First-principles data

At the PBE+U level, YFeO3 [Pm-3m] (remark: doubtful) shows a unit cell volume of 57.96 Å³, a number of formula units Z of 1 and a volume per atom of 11.59 Å³.

According to PBEsol, LiMgSn [P-62m] has a cell volume V (9 atoms) of 192.6 Å³ and a volume per atom of 21.40 Å³.

According to r2SCAN, Fe5O8 [C2/m] has a cell volume V of 279.2 Å³, a number of formula units Z of 2 and a volume per atom of 10.74 Å³.

According to AM05, SrCu3Ag2 [P6/mmm] has a unit cell volume (6 atoms) of 106.2 Å³ and a volume per atom of 17.70 Å³.

At the r2SCAN level, BaPdGaGe2 [I-4m2] shows a unit-cell volume of 216.6 Å³ and a number of atoms in the cell of 10.

At the PBEsol level, Pd5Hg [C2/m] shows a unit cell volume (12 atoms) of 183.6 Å³.

At the MACE-MPA-0+D3(BJ) (machine-learned potential) level, perovskite YGaO3 [Pnma] shows a unit cell volume of 223.4 Å³ and a number of formula units Z of 4.

At the LDA level, rhombohedral lanthanum aluminate [R-3c] shows a cell volume (hexagonal axes, 30 atoms) of 316.1 Å³ and a volume per atom of 10.54 Å³.

At the rVV10 level, wurtzite gallium phosphide [P6_3mc] shows a unit cell volume (4 atoms) of 84.48 Å³ and a volume per atom of 21.12 Å³.

At the r2SCAN level, CaLaIrNi [Amm2] shows a unit-cell volume (Z = 2) of 184.2 Å³.

According to rev-vdW-DF2, SnAu2Br8 [P-1] has a volume of the unit cell (11 atoms) of 327.7 Å³.

At the PBE0 level, RbClF [I4/mmm] shows a unit-cell volume of 307.7 Å³, a number of formula units Z of 4 and a volume per atom of 25.64 Å³.